crystal & symmetry & system & functional & remark & result \\
\hline
MgAg$_{4}$P$_{2}$ & R$\bar{3}$m, No. 166 & - & DFT-HSE06 & - & calculated bandgap 0.00 eV \\
Ga$_{2}$NP & R3m, No. 160 & +3% biaxial strain parallel to (0001), zero out-of-plane strain & SevenNet-0 (machine-learned potential) & - & lowest zone-center optical phonon frequency (negative if imaginary) 60.09 1/cm \\
RhPd$_{6}$Pt & P4/mmm, No. 123 & - & DFT-r2SCAN & - & EFG V$_{zz}$ (Rh) -0.69 ×10²¹ V/m²; Rh quadrupolar asymmetry parameter η$_{Q}$ 0.00 \\
Sc$_{3}$P & Pnma, No. 62 & - & DFT-r2SCAN & - & Im ε$_{inter}$ at ħω = 0.5 eV 44; Im ε$_{inter}$ at ħω = 0.75 eV 37; Im ε$_{inter}$ at ħω = 1 eV 36; Im ε$_{inter}$ at ħω = 1.25 eV 23; Im ε$_{inter}$ at ħω = 1.5 eV 23; Im ε$_{inter}$ at ħω = 2 eV 14 \\
La$_{2}$Co$_{2}$Zn & C2/c, No. 15 & - & DFT-r2SCAN & - & avg. Bader vol. (La) 22.8 Å³; avg. Bader vol. (Co) 18.3 Å³; avg. Bader vol. (Zn) 19.4 Å³ \\
ZrSiC$_{2}$ & P6$_{3}$mc, No. 186 & - & PET-OMat-S (machine-learned potential) & - & formation energy from the elements 0.03 eV atom⁻¹ \\
LaZn$_{2}$NbN$_{4}$ & P3$_{1}$21, No. 152 & - & DFT-r2SCAN & - & calculated Kane energy at the minimum direct band gap 0.05 eV \\
ordered CaPd$_{2}$Ga$_{0.5}$Al$_{1.5}$ & P$\bar{4}$m2, No. 115 & - & DFT-r2SCAN & - & EFG V$_{zz}$ (Ca) 0.60 ×10²¹ V/m²; Ca quadrupolar asymmetry parameter η$_{Q}$ 0.45; abs(C$_{Q}$) for Ca 0.590 MHz; highest-frequency Ca NQR line 0.124 MHz; EFG V$_{zz}$ (Ga) 1.64 ×10²¹ V/m²; Ga quadrupolar asymmetry parameter η$_{Q}$ 0.00 \\
Y2Ni2Ga & C2/c & - & DFT-r2SCAN & - & DOS at E$_{F}$ 0.72 per eV per atom \\
CaV(BO$_{3}$)$_{2}$ & P$\bar{1}$, No. 2 & - & r²SCAN+U & - & ω$_{max}$ 1407 1/cm; highest zone-center longitudinal optical phonon frequency 1406 1/cm; ⟨ω$_{ph}$⟩ 528 1/cm; Debye temperature Θ$_{D}$ based on the mean phonon frequency ⟨ω⟩ 1013 K; widest phononic band gap 175 1/cm; zero-point energy (ZPE) 98.2 meV per atom \\
Zr$_{6}$Mn$_{7}$ & C2/m, No. 12 & - & DFT-r2SCAN & - & avg. Bader vol. (Zr) 18.2 Å³; avg. Bader vol. (Mn) 17.8 Å³ \\
Bi$_{2}$(AsO$_{5}$)(OH) & Cm, No. 8 & - & r²SCAN shifted to the HSE06 gap with spin–orbit coupling & - & 589 nm refractive index for polarization 53° off the c-axis 2.12; real part of the refractive index at 589 nm with the electric field 15° off the a axis 2.29; n (E ∥ b, λ = 589 nm) 2.33 \\
Pb$_{2}$Bi$_{2}$O$_{7}$ & Cm, No. 8 & - & DFT-r2SCAN & - & conduction-band effective mass 0.51 m0 \\
La$_{2}$YMgFe & P4/mmm, No. 123 & - & DFT-r2SCAN & - & formation energy from the elements 0.14 eV atom⁻¹ \\
ilmenite NaBiO$_{3}$ & - & - & DFT-r2SCAN & - & κ$_{L}$ along the highest-κ direction at 300 K (r2SCAN, BTE) 6.48 W m⁻¹ K⁻¹ \\
Na$_{2}$Cr$_{3}$NbSe$_{8}$ & P2/m, No. 10 & - & DFT-r2SCAN & - & first-neighbor distance r(Cr–Se) 2.52 Å; first-neighbor distance r(Nb–Se) 2.59 Å; first-neighbor distance r(Na–Se) 2.96 Å \\
Sn3SiCGe3 & Amm2 & - & mBEEF & doubtful: it includes the strain energy of another functional's geometry & formation energy from the elements 0.51 eV atom⁻¹ \\
Ag$_{3}$TeS$_{4}$ & Pmn2$_{1}$, No. 31 & - & r²SCAN+rVV10 & - & D(E$_{F}$) with spin-orbit interaction 0.36 per eV per atom \\
Cd$_{2}$ZnSe$_{2}$S & Cmc2$_{1}$, No. 36 & - & DFT-r2SCAN & - & formation energy from the elements -0.81 eV atom⁻¹ \\
PtS & P4$_{2}$/m, No. 84 & free carriers (electrons) & r²SCAN with spin–orbit coupling & The undoped crystal's own electrons and holes change the coefficient by 10 μV/K or more up to 10¹⁹ per cm³ at 600 K and up to 10²⁰ at 900 K, and the second set's often at heavier doping and lower temperature too. Those values hang on the gap, and on giving electrons and holes the same relaxation time. r2SCAN usually makes a gap too narrow. HSE06 gives these bands a gap of 1.19 eV & maximum power factor divided by relaxation time at 300 K with a Seebeck coefficient magnitude of at least 100 μV/K 4.1 ×10¹⁰ W/(m K² s); maximum power factor divided by relaxation time at 600 K with a Seebeck coefficient magnitude of at least 100 μV/K 16 ×10¹⁰ W/(m K² s) \\
Bi$_{2}$Cu$_{5}$B$_{4}$O$_{14}$ & P$\bar{1}$, No. 2 & - & DFT-r2SCAN & - & stiffness matrix element C$_{24}$ 7.7 GPa; stiffness matrix element C$_{25}$ -7.9 GPa; stiffness matrix element C$_{26}$ -34.8 GPa; stiffness matrix element C$_{34}$ 0.6 GPa; stiffness matrix element C$_{35}$ -8.5 GPa; stiffness matrix element C$_{36}$ -0.3 GPa \\
InScO$_{2}$ & R$\bar{3}$m, No. 166 & - & MACE-MPA-0 (machine-learned potential) & - & formation energy from the elements -1.73 eV atom⁻¹ \\
GaSCl & R3m & - & HSE06+BSE & - & ground-state direct-exciton binding energy 0.467 eV; energy of the first bright exciton 3.463 eV; 589 nm refractive index with excitonic contributions included 2.256 \\
FeInO$_{3}$ & R3m, No. 160 & - & r²SCAN+U & - & energy gain ΔE of the spin-spiral (SS) state vs. the lowest collinear state 12.9 meV per magnetic atom; twist rate of the spin spiral 358 ° per nm; modulation period of the spiral spin structure 10 Å; canting angle from collinear alignment of the spin spiral's closest spins that rotate relative to each other 61 ° \\